- monoclinic Cl$_2$I$_2$S$_2$ (No. 15): r²SCAN electric field gradient V$_{zz}$ at the Cl site 37.90 10²¹ V/m², field-gradient asymmetry (V$_{xx}$ − V$_{yy}$)/V$_{zz}$ at the Cl nucleus 0.09, ³⁵Cl nuclear quadrupole resonance frequency 37.49 MHz, ³⁵Cl nuclear quadrupole coupling constant 74.87 MHz
- monoclinic Br$_3$Cl$_2$I (No. 15): r²SCAN electric field gradient V$_{zz}$ at the Cl site 44.30 10²¹ V/m², field-gradient asymmetry (V$_{xx}$ − V$_{yy}$)/V$_{zz}$ at the Cl nucleus 0.04, ³⁵Cl nuclear quadrupole resonance frequency 43.77 MHz, ³⁵Cl nuclear quadrupole coupling constant 87.51 MHz
- monoclinic Cl$_2$S$_3$ (No. 15): r2SCAN+rVV10 electric field gradient V$_{zz}$ at the Cl site 37.97 10²¹ V/m², field-gradient asymmetry (V$_{xx}$ − V$_{yy}$)/V$_{zz}$ at the Cl nucleus 0.09, ³⁵Cl nuclear quadrupole resonance frequency 37.56 MHz, ³⁵Cl nuclear quadrupole coupling constant 75.02 MHz
- (AsBr3)(BrCl)3 (R3, No. 146): r²SCAN electric field gradient V$_{zz}$ at the Cl site 43.25 10²¹ V/m², field-gradient asymmetry (V$_{xx}$ − V$_{yy}$)/V$_{zz}$ at the Cl nucleus 0.06, ³⁵Cl nuclear quadrupole resonance frequency 42.74 MHz, ³⁵Cl nuclear quadrupole coupling constant 85.44 MHz